Simulation summary

Compound & Space group & Case & Functional & Remark & Static k value \\
\hline
GaMg$_2$SbN$_4$ & No. 31 & - & r2SCAN meta-GGA & - & 9 \\
WBaNF$_5$ & No. 4 & - & HSE06 hybrid DFT & - & 7 \\
HgKRbSe & No. 119 & - & r2SCAN meta-GGA & - & 16 \\
B3H12KZn & R3, #146 & - & r2SCAN meta-GGA & - & 5 \\
Cr$_2$Ag$_2$GeS$_6$ & No. 12 & - & r2SCAN and HSE06 & - & 9 \\
CsAcTeSe & R3m & +1% uniaxial strain along [11-20], other dimensions held & r2SCAN meta-GGA & - & 11 \\
Be$_2$BO$_4$H & No. 61 & - & HSE06 hybrid DFT & - & 5 \\
IrLaO$_3$ & No. 62 & - & r2SCAN meta-GGA & - & 20 \\
GaAlB2P4 & Cm & - & DFT (PBEsol) & doubtful & 12 \\
AlYF$_6$ & No. 225 & (001) biaxial strain, ε = -1.5% & DFT (PBEsol) & - & 5 \\
BaCo$_2$P$_2$O$_8$ & No. 148 & - & r2SCAN+U and HSE06 & - & 9 \\
IrAsTe & P213 & - & DFT (PBEsol) & - & 25 \\